DFT results

## AlWC2 in P-6m2
GGA-PBEsol results
c-axis Drude plasma frequency: 7.022 eV
product of resistivity and electron mean free path, averaged over directions: 11.52 10⁻¹⁶ Ω m²
basal-plane resistivity scaling figure of merit (ρ$_{0λ}$): 14.46 10⁻¹⁶ Ω m²
ρ$_{0λ}$ along c: 8.193 10⁻¹⁶ Ω m²
Hill-averaged Poisson ratio: 0.320
polycrystalline longitudinal sound velocity: 6.700 km s⁻¹

## rhombohedral Y$_{2}$B in R$\bar{3}$m, cell parameters taken from Y$_{2}$C
r2SCAN meta-GGA results
remark: doubtful
c-axis Drude plasma frequency: 2.278 eV
product of resistivity and electron mean free path, averaged over directions: 11.09 10⁻¹⁶ Ω m²
ρ$_{0λ}$ along c: 17.70 10⁻¹⁶ Ω m²